Simulation summary

According to hybrid DFT (HSE06), Cd4 Te5 Zn1(010) surface (space group #8) (4.5 Å thin film) has a surface ionization potential of 5.9 eV.

At the DFT (r2SCAN) level, the (001) surface of In2S2Se (space group C2/c) (8.9 Å film) shows a surface ionization potential of 6.7 eV.